compound; symmetry; case; method; result
V4CoSe8; C2/m, monoclinic; -; PET-OMat-S (machine-learned potential); formation energy -0.64 eV per atom
CaAu2In; Fm-3m, cubic; -; DFT-r2SCAN; "average net Bader charge per Ca atom 1.41 e; average net Bader charge per Au atom -0.94 e; average net Bader charge per In atom 0.48 e"
TiCu3Au4; Pmma, orthorhombic; -; DFT-r2SCAN; "reflectance dip wavelength 690 nm; dip reflectance 57 %"
CuAs2O4; P42/mbc; -; r2SCAN+U+rVV10; "G-modulus 19 GPa; Young's modulus 50 GPa"
Sc2WO6; P42/mnm, tetragonal; at a temperature of 300 K; DFT-r2SCAN; "upper cut-off frequency enclosing 50% of the integrated spectral thermal conductivity κ(ω) for 100 nm grains 94 1/cm; upper cut-off frequency enclosing 90% of the integrated spectral thermal conductivity κ(ω) for 100 nm grains 265 1/cm"
ZnBeSe2; Pmn21, orthorhombic; -; DFT-HSE06; calculated electronic band gap 3.43 eV
Mg2In2S5; P3m1; (11-20) surface; r2SCAN+rVV10; E_surf 0.65 J/m^2
Pnma CaSnO3(001) on Pnma Sb2S3(100); -; -; r2SCAN+rVV10; "interfacial work of separation 0.600 J/m^2; minimum atom–atom distance between film and substrate 2.15 Å; interface dipole potential step ΔV -0.488 eV"
LaRh2GeBi; P4/nmm; -; DFT-r2SCAN; "Bi quadrupolar asymmetry parameter ηQ 0.00; absolute value of the nuclear quadrupole coupling constant of bismuth 58.7 MHz; highest-frequency Bi NQR line 9.78 MHz"
Mg6In2N; P4/mmm, tetragonal; -; SCAN+rVV10; average DOS within approximately ±0.4 eV of the Fermi level 0.321 states/eV per atom
Li3Fe2HP4O14; P-1, triclinic; -; r2SCAN+U; total magnetic moment per atom 0.00 Bohr magnetons per atom
MnFeRuGe; F-43m; -; DFT-r2SCAN; "G-modulus 87.1 GPa; Young's modulus 221 GPa; negative ratio of transverse to axial strain 0.27; density 9.24 g/cc; incompressibility K 161 GPa; universal elastic anisotropy index 1.3"
TaMoCo; P3m1, trigonal; -; PBEsol+DMFT; "max. long-lived d moment (PM state) 0.497 Bohr magnetons; largest unscreened (instantaneous) d-shell local moment 1.778 Bohr magnetons; mass enhancement m*/m 1.526"
AlF3; Cmcm; F vacancy, site 8g at 0.22 0.73 0.25; r2SCAN with HSE06 band edges; "(+/0) defect level above the top of the valence band 7.23 eV; (+/0) defect level below the bottom of the conduction band 3.02 eV; (0/−) defect level above the top of the valence band 7.89 eV; (0/−) defect level below the bottom of the conduction band 2.36 eV"
Zn3MnSe4; P-43m; -; r2SCAN+rVV10; "density 5.10 g/cc; ΔE vs. competing phases 20 meV/atom; crystal binding energy relative to isolated atoms 3.25 eV per atom"
Nb6RhAu; Pm-3; -; PET-OMAD-S (machine-learned potential); mean atomic volume 17.0 Å³/atom
Pd3ZnIn2; P4/mmm; (101) surface, 9.0 Å film; DFT-PBEsol; average DOS within approximately ±0.2 eV of the Fermi level 0.427 states/eV per atom
C13H22O2; Cc, monoclinic; -; r2SCAN+rVV10 shifted to the HSE06 gap; "RI (long-wavelength limit) 1.65; high-frequency relative permittivity 2.72; real part of the complex refractive index at 589 nm 1.67; long-wavelength refractive-index anisotropy 0.091; birefringence (λ = 589 nm) 0.108; Abbe number 39"
Cu2BeSiTe4; I-42m, tetragonal; Li_Be, at the chemical potential limit most favorable to the defect; r2SCAN+rVV10 with HSE06 band edges; formation energy with the Fermi level at midgap -0.08 eV
Ba3ZnFe2O9; P-3m1, trigonal; -; r2SCAN+U; "reflectance dip wavelength 650 nm; dip reflectance 22 %"
wurtzite BeTe; P63mc, hexagonal; Cu_i; DFT-HSE06; "(+/0) defect level above the top of the valence band 2.08 eV; (+/0) defect level below the bottom of the conduction band 0.84 eV; (0/−) defect level above the top of the valence band 2.43 eV; (0/−) defect level below the bottom of the conduction band 0.48 eV"
D022 NbAl3; I4/mmm; -2.4% biaxial strain in the (110) plane; r2SCAN+D3(BJ); "average DOS within approximately ±0.2 eV of the Fermi level 0.137 states/eV per atom; energy relative to the unstrained structure 21.83 meV/atom; average of the two in-plane principal stresses (tension taken as positive) -9.845 GPa"
V2AgAl; P4/mmm, tetragonal; -; DFT-r2SCAN; calculated electronic band gap 0.00 eV
SrPtZn2Sn; Imm2, orthorhombic; Sn-119 Moessbauer spectrometry; DFT-r2SCAN; "Sn IS vs. CaSnO3 or SnO2 1.85 mm/s; quadrupolar splitting for Sn 0.69 mm/s; principal EFG component Vzz at the Sn site -7.71 ×10²¹ V/m²; Sn quadrupolar asymmetry parameter ηQ 0.68"